Computed values

Crystal & Symmetry & Functional & Result \\
\hline
cubic MgScPdCu & F-43m, cubic & HSE & unit cell volume (16 atoms) 269.3 Å³; volume per atom 16.83 Å³ \\
LiMoN2 & R-3m & GGA-PBEsol & unit cell volume (hexagonal axes, Z = 3) 113.5 Å³; volume per atom 9.457 Å³ \\
trigonal In$_{2}$GaAl$_{3}$P$_{6}$ & P31m, trigonal & MACE-MPA-0 (machine-learned potential) & unit cell volume (12 atoms) 271.8 Å³ \\
trigonal CdZn$_{3}$S$_{2}$Se$_{2}$ & P3m1, trigonal & GGA-PBEsol & unit cell volume (8 atoms) 176.8 Å³; volume per atom 22.10 Å³ \\
orthorhombic Ga$_{3}$BP$_{4}$ & Amm2, orthorhombic & r2SCAN+D3(BJ) & unit cell volume (16 atoms) 288.3 Å³; volume per atom 18.02 Å³ \\
cubic Si$_{7}$As & P-43m, cubic & r²SCAN & unit cell volume 162.6 Å³; number of atoms in the cell 8 \\
BeSiN2 & P41212 & r²SCAN & unit cell volume 138.4 Å³; number of formula units Z 4 \\
orthorhombic ytterbium(II) chloride & Pbca, orthorhombic & PBE+D3 & unit cell volume (24 atoms) 587.8 Å³; volume per atom 24.49 Å³ \\
orthorhombic Sc$_{3}$Ni$_{3}$LiZn$_{2}$Al$_{3}$ & Imm2, orthorhombic & PET-OMat-S (machine-learned potential) & unit cell volume (Z = 2) 356.0 Å³ \\
TiNbC2 & I41/amd & r²SCAN & unit cell volume (Z = 4) 171.4 Å³; volume per atom 10.71 Å³ \\
rhombohedral PbHg$_{4}$Se$_{2}$Te$_{3}$ & R3m, rhombohedral & AM05 & unit cell volume (hexagonal axes, 30 atoms) 1041 Å³ \\
willemite-type zinc germanate & - & PBE+D3 & unit cell volume (hexagonal axes, 126 atoms) 1712 Å³ \\